According to r²SCAN, Co3Ti2Sc [P4/mmm] has a volume dependence of the magnetic moment, ∂ln m/∂ln V of 1.81 and a bulk modulus B of 141 GPa.
According to r²SCAN, Sn6Mn6Dy [P6/mmm] (remark: 4f moments left out) has a volume dependence of the magnetic moment, ∂ln m/∂ln V of 0.89 and a bulk modulus B of 63.1 GPa.